First-principles data

AsTeF (P2₁) | r2SCAN+rVV10 | cell volume (18 atoms) 434.9 Å³ | volume per atom 24.16 Å³
SrMg₂N₂ (P4mm) | DFT-PBEsol | cell volume (Z = 1) 81.03 Å³ | volume per atom 16.21 Å³
frohbergite (FeTe₂) | r2SCAN+D4 | cell volume (6 atoms) 125.6 Å³
Na2CaSiO4 (P213) | DFT-r2SCAN | cell volume (32 atoms) 409.6 Å³
NbMoS4 (Cm) | rev-vdW-DF2 | cell volume 222.9 Å³ | number of formula units Z 2 | volume per atom 18.57 Å³
Rh2Ir3Pt3 (C222) | DFT-PBEsol | cell volume 228.0 Å³ | number of formula units Z 2
BaIn6Al2 (P4/mmm) | MACE-MPA-0 (machine-learned potential) (remark: doubtful: it relaxed to a cell whose proportions differ from the given one's by over 8%) | cell volume 245.1 Å³ | number of atoms in the cell 9
ThBeSi (P6̄m2) | DFT-PBEsol | cell volume (3 atoms) 55.74 Å³ | volume per atom 18.58 Å³